{"formula": "Ga2GeS24V12", "sg": "Imm2, no. 44", "xc": "DFT-r2SCAN", "bulk-to-shear modulus ratio": 1.48, "longitudinal sound velocity [km/s]": 5.97, "shear wave velocity [km/s]": 3.56, "Debye velocity [km/s]": 3.94, "θ_Debye [K]": 450, "amorphous limit of the lattice thermal conductivity [W/(m K)]": 1.1}
{"formula": "BaFPRu", "sg": "P4/nmm, no. 129", "xc": "DFT-r2SCAN", "remark": "metallic, and in good metals electrons carry most of the heat", "bulk-to-shear modulus ratio": 1.96, "longitudinal sound velocity [km/s]": 4.93, "shear wave velocity [km/s]": 2.72, "Debye velocity [km/s]": 3.03, "θ_Debye [K]": 335, "amorphous limit of the lattice thermal conductivity [W/(m K)]": 0.80}